compound  symmetry  case  method  vacuum work function [eV]
Th3P4-type La₃Te₄ (110)  -  Te termination above La  r2SCAN+rVV10  3.46
orthorhombic ZrNb₂C₃ (103)  Immm, No. 71  -  r²SCAN  3.40
cubic IrNiCuAl (110)  F4̄3m, No. 216  8.2 Å film  r²SCAN  4.92
tetragonal MnIr₄ (101)  I4/m, No. 87  a half layer of Mn termination above Ir  r²SCAN  4.64
cubic UV₂Al₂₀ (111)  Fd3̄m, No. 227  3 Al termination above 3 Al and U  r²SCAN  4.22
cubic Li₂PtIn (100)  F4̄3m, No. 216  a half layer of LiIn termination above LiPt  r²SCAN  3.43
ScTa2N2  R-3m  (01-18) surface  r²SCAN  3.51
tetragonal Ba₂Cd (110)  I4/mmm, No. 139  14.8 Å film  PBEsol+SOC  2.58